Computed values

hybrid DFT (HSE06) run on Ba2IrO4 [I4/mmm] finished: calculated band gap in one spin channel = 1.03 eV
hybrid DFT (HSE06) run on tetragonal PbEuCu2F8 [I422] finished: calculated band gap in one spin channel = 6.21 eV
hybrid DFT (HSE06) run on trigonal BaSc(PO4)2 [P-3m1] finished: calculated band gap in one spin channel = 6.58 eV
hybrid DFT (HSE06) run on Ba2RhO4 [I41/acd] finished: calculated band gap in one spin channel = 1.07 eV
hybrid DFT (HSE06) run on Ba4ZnNb3O12 [Im-3m] finished: calculated band gap in one spin channel = 3.94 eV
hybrid DFT (HSE06) run on monoclinic Ba4LaPd3O12 [C2/m] finished: calculated band gap in one spin channel = 3.52 eV
hybrid DFT (HSE06) run on FeTiIrO6 [P-31c] finished: calculated band gap in one spin channel = 2.58 eV
hybrid DFT (HSE06) run on cubic Rb4KCd3F12 [Im-3m] finished: calculated band gap in one spin channel = 6.41 eV
hybrid DFT (HSE06) run on rhombohedral Fe3Nb(PO4)6 [R3] finished: calculated band gap in one spin channel = 3.99 eV
hybrid DFT (HSE06) run on cubic BaSrMgTaO6 [F-43m] finished: calculated band gap in one spin channel = 6.17 eV
hybrid DFT (HSE06) run on Sr2ZnNbO6 [C2/m] finished: calculated band gap in one spin channel = 5.44 eV
hybrid DFT (HSE06) run on cubic Rb4KMg3F12 [Im-3m] finished: calculated band gap in one spin channel = 9.41 eV
hybrid DFT (HSE06) run on rhombohedral Rb6ThF12 [R-3] finished: calculated band gap in one spin channel = 8.32 eV
hybrid DFT (HSE06) run on monoclinic Ba3BiO6 [P2_1/c] finished: calculated band gap in one spin channel = 3.84 eV
hybrid DFT (HSE06) run on rhombohedral Rb2Pt3PuO12 [R-3m] finished: calculated band gap in one spin channel = 2.53 eV
hybrid DFT (HSE06) run on orthorhombic RbPdU2S4 [Cmcm] finished: calculated band gap in one spin channel = 1.22 eV
hybrid DFT (HSE06) run on monoclinic Rb2K3O3 [Cm] finished: calculated band gap in one spin channel = 1.64 eV